r²SCAN+rVV10 run on Cs2Cu2AuBr6 in C2/m finished: mean Bader atomic volume of cesium = 38.5 Å³, mean Bader atomic volume of copper = 15.7 Å³, mean Bader atomic volume of gold = 23.3 Å³, mean Bader atomic volume of bromine = 35.2 Å³
r2SCAN run on Hg2P3Br in Pbcn finished: mean Bader atomic volume of mercury = 25.2 Å³, mean Bader atomic volume of phosphorus = 20.1 Å³, mean Bader atomic volume of bromine = 33.1 Å³
r²SCAN+rVV10 run on Li2CsICl2 in P2_1/m finished: mean Bader atomic volume of cesium = 39.8 Å³, mean Bader atomic volume of lithium = 3.6 Å³, mean Bader atomic volume of iodine = 56.2 Å³, mean Bader atomic volume of chlorine = 37.9 Å³
r²SCAN+U run on V4CoNiO12 in P1 finished: mean Bader atomic volume of nickel = 8.9 Å³, mean Bader atomic volume of cobalt = 9.2 Å³, mean Bader atomic volume of vanadium = 7.4 Å³, mean Bader atomic volume of oxygen = 15.6 Å³